Mn2CeGeN (space group Cmcm) by DFT-r2SCAN → local magnetic moment on Ce 0.91 μB
SnZrTe3 (space group Pnma) by AMSET without the carriers' screening of phonons (r2SCAN's bands fitted to HSE06's, with spin-orbit coupling) → fraction of hole scattering due to polar phonons in the pure crystal at 600 K 92 %, AMSET p-type PF_best/PF_worst at 600 K and the optimal doping for the best axis 558.1, (S²σ)_max for hole doping along the highest-PF axis (AMSET, T = 600 K) 28.7 μW/(cm K²), hole conductivity σp from AMSET (10¹⁹ holes/cm³, 600 K) 21 S/cm, μh (p = 10¹⁹ cm⁻³, 600 K, AMSET) 12 cm²/(V s)
MgMn2GaO6 (space group P1) by r2SCAN+U → stiffness matrix element C45 -6.9 GPa, stiffness matrix element C46 -1.4 GPa, stiffness matrix element C56 -19.1 GPa
CaCrIn5 (space group P4/mmm) by DFT-r2SCAN → spectral reflectance R(λ) at 450 nm 68 %, spectral reflectance R(λ) at 550 nm 68 %, spectral reflectance R(λ) at 633 nm 68 %, spectral reflectance R(λ) at 650 nm 68 %
P213 RuSi(110) on P-4m2 AlInP2(112) [zincblende (110)] by r2SCAN+rVV10 with HSE06 band edges → valence-band offset (RuSi minus AlInP2) 0.73 eV, conduction-band offset (RuSi minus AlInP2) -0.76 eV
Cu5Pt4Rh (space group P-1) by DFT-r2SCAN → rhodium electric field gradient (Vzz) 3.73 ×10²¹ V/m², (Vxx − Vyy)/Vzz at the Rh site 0.69
Th3Cr2N6 (space group I4/mmm) by DFT-r2SCAN → density ρ 10.15 g/cm3, signed distance to the hull of all other phases (positive above) 9 meV per atom, cohesive energy (E_coh) 6.35 eV atom⁻¹, total DOS at the Fermi energy 0.24 per eV per atom
Al6As5Sb (space group P-4m2) by PET-OMAD-S (machine-learned potential) → lowest Γ-point phonon frequency excluding acoustic modes (imaginary reported as negative) 53.55 1/cm, average lattice thermal conductivity at 300 K 34.34 W m-1 K-1, basal-plane (⊥ c) lattice thermal conductivity at T = 300 K 38.73 W m-1 K-1, c-axis lattice thermal conductivity at 300 K 25.56 W m-1 K-1, orientation-averaged phonon thermal conductivity at 300 K for isotopically pure material 34.57 W m-1 K-1
Ba2Pt4InSn3 (space group P-4m2) by DFT-r2SCAN → real permittivity ε′ at 633 nm -8.5, Im(ε) at 633 nm 17
Al2GaRh2NiTi3 (space group Amm2) by DFT-r2SCAN → Al quadrupolar coupling magnitude 4.99 MHz, highest Al NQR frequency 1.49 MHz
Nb2ScKO6 (space group I-42m) by DFT-r2SCAN → density ρ 5.004 g/cm3, mean nearest-neighbor separation 2.108 angstrom, a 5.512 angstrom, lattice constant c 7.992 angstrom, ⟨dNN⟩ (Sc site, 12-fold coordination) 2.783 angstrom
SnCr2MnO6 (space group R3) by r2SCAN+U → maximum phonon frequency 678 1/cm, frequency of the highest longitudinal optical (LO) mode at the Γ point 668 1/cm, first moment of the normalized phonon density of states 381 1/cm, TD derived from the average phonon frequency 731 K, largest gap in the phonon spectrum 30 1/cm, ZPE 70.8 meV per atom